Calculated properties

Compound & Space group & Functional & Lowest optical phonon frequency at Γ (imaginary shown as negative) [cm⁻¹] \\
\hline
YRu & No. 166 & hybrid DFT (HSE06) & 135.9 \\